BaCd2PtSi [I4mm, no. 107] was studied in PBEsol, where its lowest optical phonon at the zone centre (negative if imaginary) equals 71.43 cm⁻¹, its resistivity from phonons at 300 K (in the basal plane) equals 32.34 μΩ cm, its resistivity from phonons at 300 K (along c) equals 14.70 μΩ cm, its electron-phonon coupling constant λ equals 0.370 and its electrons' mean free path at 300 K equals 9.010 nm. HoBi2O4Cl [P4/mmm, no. 123] was studied in r²SCAN, where its electron Frohlich coupling equals 1.46, its electron polaron binding equals 70 meV, its electron polaron mass equals 0.37 m_e, its hole Frohlich coupling equals 2.89, its hole polaron binding equals 143 meV and its hole polaron mass equals 2.0 m_e. Within r2SCAN+rVV10, C6H5N5 [Cc, no. 9] is found to have an electron density of states mass of 8.5 m_e, an effective density of conduction states at 300 K of 6.2e+20 per cm³, a distance to the next conduction band of 0.00 eV, a hole mass of 6.7 m_e, a hole density of states mass of 12 m_e and an effective density of valence states at 300 K of 1.1e+21 per cm³. Within r2SCAN+rVV10, a neutral Te vacancy in Ta2Te [P4/nmm] (Te-rich) is found to have a defect formation energy of 1.70 eV. MoO2F2 [Cmcm, no. 63] (300 K) was studied in r2SCAN+rVV10, where its median speed (heat carriers along the best direction) equals 2.3 km/s and its median lifetime (heat carriers along the best direction) equals 1.8 ps. Within r2SCAN+rVV10, C7H4FO5PZn2 [P2_1/c, no. 14] is found to have an energy above hull of 172 meV/atom, a cohesive energy of 5.20 eV/atom and a density of 2.59 g/cm³. La2HfN2Te2 [I4/mmm, no. 139] was studied in r²SCAN (remark: without LO-TO splitting), where its top optical phonon equals 504 cm-1. Li2SnF6 [P321, no. 150] ((10-10)-plane biaxial strain: -1%) was studied in HSE06 (remark: doubtful: the cell isn't fully relaxed), where its calculated band gap equals 8.01 eV. Within r²SCAN, Cs2AuI [Fm-3m, no. 225] is found to have a hole mass (harmonic mean over directions) of 1.177 m_e. Within r2SCANh, Cd3PI3 [Pm] is found to have a net moment of 0.00 μB/atom. Y2PdO4 [Pbca, no. 61] (600 K) was studied in r²SCAN, where its median speed (heat carriers along the worst direction) equals 2.5 km/s and its median lifetime (heat carriers along the worst direction) equals 3.5 ps. A C vacancy (VC) in C18H15CrNO3 [P-1, no. 2] (lattice site 2i, frac. coords [0.01, 0.17, 0.91]) was studied in r2SCAN+rVV10 with HSE06 band edges, where its transition level above valence band (0/-1) equals 3.24 eV, its transition level below conduction band (0/-1) equals 0.74 eV, its transition level above valence band (-1/-2) equals 3.51 eV and its transition level below conduction band (-1/-2) equals 0.47 eV. Within HSE06, C12H8MnN4S2 [C2/c, no. 15] is found to have a calculated least direct gap of 3.07 eV. ordered In0.25Al0.75P0.75As0.25 [Pmm2, no. 25] (under 4.5 GPa) was studied in PBEsol (remark: without LO-TO splitting), where its top optical phonon equals 461 cm-1. MnCo2Ge [Fm-3m] (+3% biaxial strain in the (001) plane) was studied in PBEsol+DMFT, where its largest lasting moment of a d shell in the paramagnet equals 3.382 μB and its largest instantaneous moment of a d shell equals 3.566 μB. AlCl3 [C2/m] was studied in HSEsol, where its calculated least direct gap equals 6.91 eV. Within HSE06 + spin-orbit coupling, negative charge carriers (e⁻) in YAgO2 [P6_3/mmc, no. 194] is found to have a highest power factor over relaxation time (600 K) of 9.7 ×10¹⁰ W/(m K² s). Li2SrPbAs2 [P-3m1] (on the lattice of Li2SrPbSb2) was studied in TASK, where its calculated smallest direct gap equals 1.308 eV. AgScSnS4 [Imma] was studied in r²SCAN, where its vibrational free energy (50 K) equals 36 meV/atom, its vibrational free energy (100 K) equals 32 meV/atom, its vibrational free energy (200 K) equals 14 meV/atom, its vibrational free energy (298 K) equals -14 meV/atom, its vibrational free energy (600 K) equals -141 meV/atom and its vibrational free energy (1000 K) equals -369 meV/atom. Within r²SCAN, CmSbO4 [P21/c] is found to have an electron mass (along b) of 0.41 m_e, an electron mass (at 8° from the normal to the ab plane) of 0.45 m_e and an electron mass (at 8° from a) of 0.51 m_e. Nd5Ge3C [P63/mcm] was studied in r²SCAN (remark: 4f levels left out), where its calculated band gap equals 0.00 eV. Within r²SCAN, LiNbO3-type ZnTiO3 is found to have a strongest Raman line of 580 cm-1, a strongest Raman line percent of area of 26, a strongest Raman line efficiency of 1200 ×10⁻⁹ per cm per sr, a total Raman efficiency of 4500 ×10⁻⁹ per cm per sr and a mean electronic permittivity of 5.52. PbO2 [P2_1/m, no. 11] was studied in r2SCAN+rVV10 shifted to the HSE06 gap, where its calculated onset above band gap equals 0.06 eV, its onset of direct absorption at 10 per μm equals 3.09 eV, its direct absorption at 589 nm equals 0.00 per μm and its efficiency of an ideal solar cell 0.5 μm thick by direct absorption equals 14.6 %. The (111) surface of VWMo2 [Fm-3m] (ending in Mo over W) was studied in r²SCAN, where its work function equals 3.98 eV.